DFT results

Ca6PtO8 (space group Fm-3m), holes by r2SCAN+SOC -> highest power factor over relaxation time (300 K) 12 ×10¹⁰ W/(m K² s), highest power factor over relaxation time (600 K) 13 ×10¹⁰ W/(m K² s), highest power factor over relaxation time (900 K) 11 ×10¹⁰ W/(m K² s)